Simulation summary

| crystal | space group | system | functional | remark | result | expt. |
|---|---|---|---|---|---|---|
| ordered Sr0.5Ca0.5F2(01-15) surface | R-3m | outermost layer F, subsurface Sr, from the bulk band edges | r²SCAN | - | surface ionization energy 7.52 eV | - |
| NbIr2Cu | I4/mmm | - | GGA-PBEsol | - | formation energy -0.36 eV per atom | - |
| AgPtF6 | P-1 | at 300 K | r²SCAN | - | median free path (heat carriers) 7.4 nm; median speed (heat carriers) 1.9 km/s; median lifetime (heat carriers) 3.7 ps | - |
| BaAl2Ga2O7 | P6_3/m | P = 4.5 GPa | r²SCAN | - | elastic Debye temperature 585.2 K | - |
| CsTlIn2Br4 | P2/m | at the lattice parameters of CsTlIn2I4 | GGA-PBEsol | - | lowest optical phonon at the zone centre (negative if imaginary) -52.22 cm⁻¹; mean electronic relative permittivity 4.039; long-wavelength refractive index (mean over directions) 2.010 | - |
| a-Al0.7La0.3O1.5/4H-SiC interface | - | - | r²SCAN with hybrid band edges | a learned potential made the glass; this method failed a lab check: barrier for electrons | electron barrier 1.032 eV | - |
| Y6AuAg5 | P2/m | - | r²SCAN | - | shortest distance between two atoms 3.091 Å | - |
| ZnF2 | Pa-3 | - | HSE | - | calculated least direct gap 6.09 eV | ZnF2 (P42/mnm): band gap 7.0 eV |